[r²SCAN+rVV10] SrSn3Se4 (R-3m): total magnetic moment per formula unit = 0.00 μB
[DFT-r2SCAN] Au2Y (I4/mmm, tetragonal): total magnetic moment per formula unit = 0.00 μB